Simulation summary

compound  symmetry  method  remark  mixing energy relative to KCaBr3 and KCaI3 in the Cmcm structure [meV per atom]
CaKI2Br  Cmcm, no. 63  LDA  doubtful: it includes the strain energy of another functional's geometry  -4.926